DFT results

Formula & Symmetry & System & Theory & Remark & Result \\
\hline
orthorhombic AgK$_{2}$SbS$_{4}$ & Pnn2, orthorhombic & samarium-for-silver substitution, Wyckoff position 2a (0, 0, 0.51) & r²SCAN+rVV10 with HSE06 band edges & further charges may be stable & N$_{unpaired}$ (excluding 4f, q = +2) 0.00; N$_{unpaired}$ (excluding 4f, q = +1) 1; N$_{unpaired}$ (excluding 4f, q = 0) 0.00 \\
dolomite-type MgSnB$_{2}$O$_{6}$ & - & holmium-for-magnesium substitution & r²SCAN with HSE06 band edges & - & N$_{unpaired}$ (excluding 4f, q = +1) 0.00; N$_{unpaired}$ (excluding 4f, q = 0) 1; N$_{unpaired}$ (excluding 4f, q = -1) 0.00 \\
Hf3ZrO8 & P1 & Nd on Zr's site & r²SCAN with HSE06 band edges & - & N$_{unpaired}$ (excluding 4f, q = +1) 0.00; N$_{unpaired}$ (excluding 4f, q = 0) 1; N$_{unpaired}$ (excluding 4f, q = -1) 0.00 \\
monoclinic GaZnBaF$_{7}$ & P2$_{1}$/c, monoclinic & terbium-for-barium substitution & r²SCAN with HSE06 band edges & - & N$_{unpaired}$ (excluding 4f, q = +1) 0.00; N$_{unpaired}$ (excluding 4f, q = 0) 1; N$_{unpaired}$ (excluding 4f, q = -1) 0.00 \\
diamond (carbon) & - & gadolinium substitutional & r²SCAN with HSE06 band edges & - & N$_{unpaired}$ (excluding 4f, q = +2) 1; N$_{unpaired}$ (excluding 4f, q = 0) 1; N$_{unpaired}$ (excluding 4f, q = -1) 0.00 \\
PrErH2Cl4 & P-6m2 & Zr on Er's site & r²SCAN+rVV10 with HSE06 band edges & - & N$_{unpaired}$ (excluding 4f, q = +1) 0.00; N$_{unpaired}$ (excluding 4f, q = 0) 1 \\